Within r2SCAN+rVV10, CuSBr (P-3m1, No. 164) is found to have a principal component of the electric field gradient at the copper site of -0.41 ×10²¹ V/m², a Cu-site field-gradient asymmetry parameter of 0.02, an unsigned quadrupole coupling constant (QCC) of Cu of 2.20 MHz, a highest Cu NQR frequency of 1.10 MHz, a principal component of the electric field gradient at the sulfur site of 15.1 ×10²¹ V/m² and a S-site field-gradient asymmetry parameter of 0.00. Within r2SCAN, a neutral calcium vacancy (V(Ca)) in calcium magnesium metasilicate diopside (Ca-rich) is found to have an energy of formation with atoms fixed at their unrelaxed positions of 11.55 eV and a variation of the total magnetic moment of 2 μ_B. Within r2SCAN, intrinsic part, bands filled at 300 K, Hf4C3O (Cmmm, No. 65) is found to have an unconventional spin Hall conductivity (r²SCAN, spin polarisation along the spin flow) of 127 ħ/e S/cm and a σSH (r2SCAN) of -152 ħ/e S/cm. Within r2SCAN, the (100) surface plane of Nb9VO25 (I-4, No. 82) (top layer a half layer of O, then NbO2) is found to have a shift of the outer O atoms toward the vacuum, relative to the slab midplane of -0.04 Å. Within r2SCAN, Mg6Ag5In (Immm, No. 71) is found to have an interband imaginary permittivity ε″ at 3 eV of 4.3 and an interband imaginary permittivity ε″ at 5 eV of 1.9. Within HSE06, YMoGe (P4/nmm, No. 129) (remark: doubtful) is found to have a cell volume per atom of 19.7 A^3/atom. Ca2Os2I (P63/mmc, No. 194) was studied in r2SCAN+rVV10, where its calculated Eg (with SOC) equals 0.00 eV. Fe2Rh5ZnB2 (P4/mbm, No. 127) was studied in r2SCAN, where its calculated energy band gap equals 0.00 eV.